Calculated properties

AlNbO4 [P-4m2] by SevenNet-l3i5 (machine-learned potential) => cell volume V 61.25 Å³, number of formula units Z 1, volume per atom 10.21 Å³
ScCs2O6Cl [Fm-3m] by LDA => volume of the unit cell 536.1 Å³, number of atoms in the cell 40, volume per atom 13.40 Å³
orthorhombic-I HfO2 [Pbca] by r²SCAN => unit cell volume 265.2 Å³, number of formula units Z 8
Au3Ti7N5 [P3m1] by r²SCAN => unit-cell volume 181.6 Å³, number of atoms in the cell 15
YLi3Br6 [C2/c] by r2SCAN+rVV10 => cell volume V 1020 Å³, number of atoms in the cell 40
Zr10In7N15 [P-3m1] by PBEsol => volume of the unit cell 482.2 Å³, number of formula units Z 1, volume per atom 15.07 Å³
CaTlSbBr2Cl4 [C2] by PBEsol => conventional cell volume (18 atoms) 594.1 Å³
LaYRhCu [Amm2] by PET-OMat-S (machine-learned potential) => volume of the unit cell 183.0 Å³, number of formula units Z 2